fluorite-type F₂Hg, (111)-oriented surface, top layer F, then Hg, from the bulk band edges; HSE06 hybrid DFT; surface electron affinity 6.44 eV